cubic BaTiO3 in Pm-3m was studied in CHGNet 0.3.0 (machine-learned potential), where its volume of the conventional unit cell equals 65.75 Å³ and its number of atoms in the cell equals 5. Within DFT-r2SCAN, BiNbO4 in Cmc21 is found to have a volume of the conventional unit cell (24 atoms) of 333.1 Å³ and a volume per atom of 13.88 Å³. FIO2 in Cc was studied in SCAN+rVV10, where its volume of the conventional unit cell equals 239.1 Å³ and its number of formula units Z equals 4. Within DFT-PBEsol, AlAsInP in P3m1 is found to have a volume of the conventional unit cell (12 atoms) of 289.6 Å³. Within vdW-DF3-opt1, LiC2O2 in C2/m is found to have a volume of the conventional unit cell (20 atoms) of 215.7 Å³. cubanite (CuFe2S3) in Pnma was studied in DFT-r2SCAN, where its volume of the conventional unit cell equals 441.1 Å³ and its number of atoms in the cell equals 24. Ge3N8Sn3 in R-3m was studied in PET-OMAD-S (machine-learned potential), where its volume of the conventional unit cell (hexagonal axes, 42 atoms) equals 486.0 Å³. Bi16O25 in P1 was studied in DFT-r2SCAN, where its volume of the conventional unit cell (Z = 1) equals 697.4 Å³. BaO6SnTiZr in F-43m was studied in PBEsol+U, where its volume of the conventional unit cell equals 535.7 Å³ and its number of formula units Z equals 4. Within r²SCAN+rVV10, CdPt(BO3)2 in R-3 is found to have a volume of the conventional unit cell (hexagonal axes, Z = 3) of 305.7 Å³. Within PBE+D3(BJ), MoSSe in P63mc is found to have a volume of the conventional unit cell of 110.5 Å³ and a number of formula units Z of 2. Within B3LYP+SOC, CuInSSe in P1 is found to have a volume of the conventional unit cell of 391.3 Å³, a number of atoms in the cell of 16 and a volume per atom of 24.46 Å³. Fe17Mg6NO31Zn in P1 was studied in DFT-r2SCAN, where its volume of the conventional unit cell (Z = 1) equals 582.4 Å³. Within DFT-r2SCAN, tetragonal O3W in P4/nmm is found to have a volume of the conventional unit cell (8 atoms) of 112.1 Å³. Within r²SCAN+rVV10, HgO4S in F-43m is found to have a volume of the conventional unit cell (24 atoms) of 595.9 Å³. Within DFT-PBE, MoW in Cmmm is found to have a volume of the conventional unit cell of 63.95 Å³ and a number of formula units Z of 2. AgHg2ScSe2S2 in P1 was studied in DFT-PBEsol, where its volume of the conventional unit cell (16 atoms) equals 411.5 Å³ and its volume per atom equals 25.72 Å³. CrHfCN in I-4m2 was studied in MACE-MPA-0 (machine-learned potential), where its volume of the conventional unit cell equals 164.4 Å³ and its number of atoms in the cell equals 16. Within r²SCAN+rVV10, RbAgPu2Br8 in P2/m is found to have a volume of the conventional unit cell (12 atoms) of 420.6 Å³. Within DFT-r2SCAN, Ag2CaS4Si in Pmn21 is found to have a volume of the conventional unit cell (Z = 2) of 370.4 Å³ and a volume per atom of 23.15 Å³. Within DFT-r2SCAN, Al3InP4 in P-4m2 is found to have a volume of the conventional unit cell of 173.4 Å³, a number of atoms in the cell of 8 and a volume per atom of 21.67 Å³. Within PET-OMAD-S (machine-learned potential), Cu2CdSnTe4 in I-4 is found to have a volume of the conventional unit cell of 473.1 Å³ and a number of formula units Z of 2. CaHg2Sb2 in I4/mmm was studied in PBE+D3(BJ), where its volume of the conventional unit cell equals 286.1 Å³, its number of formula units Z equals 2 and its volume per atom equals 28.61 Å³. Within r²SCAN+rVV10, Co3CrH4O8 in R3m is found to have a volume of the conventional unit cell (hexagonal axes, 48 atoms) of 376.3 Å³.